DFT results

With r2SCAN+U, we obtain for Na2MgMn2O6 (C2/m) a b-axis electron effective mass of 1.8 m_0, an electron effective mass in a direction tilted 11 degrees from the a axis of 2.1 m_0 and an electron effective mass along a direction 11° from the reciprocal axis c* of 4.5 m_0.
With r2SCAN, we obtain for ordered Ge0.2Si0.8 (I-4m2) a lowest optical phonon frequency at Γ (imaginary shown as negative) of 89.27 cm⁻¹.
Calculations on CrAu8Al2 (C2/m) with r2SCAN yield a magnetic moment at the Cr site of 3.79 μB.
With r2SCAN+U, we obtain for CuGa2O(SeO3)3 (Pmna) a magnetic transition temperature from mean-field theory (MFT) of 8.3 K, a ΘCW of 8.3 K and an energy span of the magnon dispersion of 8.6 meV.